1. LaRu2Ga2H (space group P4/mmm): r2SCAN net moment 0.00 μB/atom
2. SnGeCr4Si2Se12, sheet: r²SCAN+rVV10 net moment 0.60 μB/atom
3. V3O4F2 (space group Pmn21): r²SCAN+U net moment 0.56 μB/atom
4. V2N (space group Pmmn): r²SCAN+D3 net moment 0.00 μB/atom
5. ordered Cs0.5Rb1.5HgF2 (space group P4mm): r2SCAN net moment 0.00 μB/atom
6. ordered Hf0.5Zr0.5Cl3 (space group P31m): r²SCAN+rVV10 net moment 0.00 μB/atom
7. K2SnO3 (space group Cmc21): r²SCAN+rVV10 net moment 0.00 μB/atom
8. Na4Mg(SCN)6 (space group P-31c): r2SCAN net moment 0.00 μB/atom
9. BiThTe2 (space group P-3m1): r²SCAN+rVV10 net moment 0.00 μB/atom
10. NdCo2Ge2 (space group I4/mmm): PBE (remark: 4f moments left out) net moment 0.00 μB/atom
11. Tl2ZrO3 (space group Cmcm): HSEsol net moment 0.00 μB/atom
12. ordered Cs0.5Li0.5AuTe (space group Cccm): r2SCAN net moment 0.00 μB/atom
13. KNaMg2H3F3 (space group R32): r2SCAN net moment 0.00 μB/atom
14. Zr5Si3 (space group I4/mcm): r2SCAN net moment 0.00 μB/atom
15. Na2Al2O(BO3)2 (space group P312): r2SCAN net moment 0.00 μB/atom
16. Gd3Bi (space group Pm-3m): r2SCAN net moment 6.20 μB/atom